Calculated properties

BeW2O7 [Pnn2] | at 0 K, r2SCAN | largest linear electro-optic coefficient at constant strain: 16.09 pm/V | clamped n³r along the optimal direction: 142.7 pm/V | largest clamped electro-optic figure of merit n³r/ε with ε along the field: 12.69 pm/V
silver zinc tin sulfide [I-4] | at 0 K, r2SCAN | largest linear electro-optic coefficient at constant strain: 4.77 pm/V | highest clamped EO figure of merit n³r: 84.2 pm/V | clamped (n³r/ε)_max with ε along the field: 8.75 pm/V
LuBi2ScO6 [R3] | at 0 K, r2SCAN+D4 | largest linear electro-optic coefficient at constant strain: 17.55 pm/V | highest clamped EO figure of merit n³r: 213.6 pm/V | clamped (n³r/ε)_max with ε along the field: 6.71 pm/V